First-principles data

## SbSeCl (Pm, no. 6)
SG4 results
remark: doubtful: it includes the strain energy of another functional's geometry
energy relative to the P21/m order: 145.0 meV/atom